When Pt5Zn4Ga (P4/mmm) is calculated with r2SCAN meta-GGA, the electronic density of states N(EF) with SO coupling is 0.22 per eV per atom.